1. Cs3RbK2Au3Cl3 [Cm]: DFT (r2SCAN) avg. distance from Rb to its 6 NNs 3.390 angstrom, avg. distance from K to its 6 NNs 3.304 angstrom
2. LaNiAg intermetallic [Cmcm]: DFT (PBEsol) shear modulus 26 GPa, Young's modulus 71 GPa
3. K3NpO4(O2) [P21/c]: DFT (r2SCAN) E_hull 40 meV/atom, E_coh 4.54 eV per atom, crystallographic density Dx 4.40 g/cm^3, DFT+SOC formation energy -2.182 eV per atom
4. C11H10O4 [P-1]: r²SCAN+rVV10 volume 9.3 Å^3/atom
5. hafnium silicide (Hf5Si3) [P63/mcm], V_Hf⁰ defect, Wyckoff 4d, x = 1/3, y = 2/3, z = 0, hafnium-rich growth: DFT (r2SCAN) defect formation enthalpy ΔHf 2.41 eV
6. gold iodide (AuI) [P42/ncm], holes in the valence band: HSE06 + spin-orbit coupling largest ratio of power factor to scattering time at 300 K with a thermopower of at least 100 μV/K in magnitude 3.0 ×10¹⁰ W/(m K² s), largest ratio of power factor to scattering time at 600 K with a thermopower of at least 100 μV/K in magnitude 8.3 ×10¹⁰ W/(m K² s)
7. Ba2ZnGe2OS6 [P-421m], T = 600 K: DFT (r2SCAN) κL along a in a single 100 nm grain 0.84 W/m-K, intragranular κ_lat along the b axis (grain size 100 nm) 0.84 W/m-K, c-axis lattice thermal conductivity of a single 100 nm grain 0.81 W/m-K
8. Ti3Co2In3 intermetallic [P-62m]: MACE-MPA-0 (machine-learned potential) volume 16.6 Å^3/atom
9. BaSrLaBiO6 (1-12) [P-1], O-terminated, with 2 O and O beneath, from the bulk band edges: DFT (r2SCAN) surface electron affinity 3.16 eV
10. cesium lithium neptunium selenide (Cs2Li2NpSe4) [C2/m]: r²SCAN+rVV10 me*[010] 2.7 m_0, electron effective mass m* parallel to the reciprocal axis a* 34 m_0
11. yttrium selenide (Y2Se3) [Fddd], conduction electrons: HSE06 + spin-orbit coupling maximum power factor per unit relaxation time (PF/τ) at 300 K 11 ×10¹⁰ W/(m K² s), maximum power factor per unit relaxation time (PF/τ) at 600 K 28 ×10¹⁰ W/(m K² s), maximum power factor per unit relaxation time (PF/τ) at 900 K 45 ×10¹⁰ W/(m K² s)
12. TiCo4Al intermetallic [F-43m]: DFT (r2SCAN) volume-normalized absorption cross section of a small nanosphere in water (400–700 nm) 12 μm²/μm³, volume-normalized absorption cross section of a small nanosphere in water (700–1350 nm) 3.9 μm²/μm³
13. Tl2VI4Cl2 [C2/m]: r²SCAN+U+rVV10 effective valence band density of states (300 K) 1.3e+20 cm⁻³, energy separation to the next valence band of the same spin 0.00 eV, energy offset to the valence-band maximum of the other spin channel 0.01 eV
14. KNaFe2Br6 [C2/c]: r²SCAN+U+rVV10 E_hull 54 meV/atom, crystallographic density Dx 3.56 g/cm^3
15. MgAgGa2 intermetallic [I4/mmm]: DFT (r2SCAN) heat of formation -0.07 eV per atom
16. Cs2P2SO5 [Imm2], -2% (001) biaxial strain: HSE06+BSE electron–hole binding energy of the lowest direct excitonic state 2.419 eV, n_BSE(589 nm) 1.700